Simulation summary

ScAl$_{3}$N$_{4}$ (space group No. 221) / DFT-PBEsol / unit cell volume: 73.54 Å³ / number of formula units Z: 1
AlB5N4As2 (space group Cm) / DFT-PBEsol / unit cell volume: 289.9 Å³ / number of atoms in the cell: 24 / volume per atom: 12.08 Å³
A15 Ta / PET-OMAD-S (machine-learned potential) / cell volume V: 143.8 Å³ / number of atoms in the cell: 8 / volume per atom: 17.97 Å³
rock-salt TiC (space group Fm-3m) / revPBE / unit cell volume: 82.62 Å³ / number of formula units Z: 4
ScNbC$_{2}$ (space group No. 194) / PET-MAD-S 1.6 (machine-learned potential) / unit cell volume: 94.84 Å³ / number of atoms in the cell: 8
cubic K$_{3}$Sb / optB88-vdW / volume of the unit cell (Z = 4): 592.7 Å³ / volume per atom: 37.04 Å³
Co$_{3}$NiGa$_{4}$Ge$_{4}$ (space group No. 121) / DFT-HSE06 (remark: not the ground state) / cell volume V: 346.3 Å³ / number of atoms in the cell: 24
Pd$_{5}$Au$_{2}$Al (space group No. 139) / DFT-r2SCAN / volume of the conventional unit cell (16 atoms): 245.1 Å³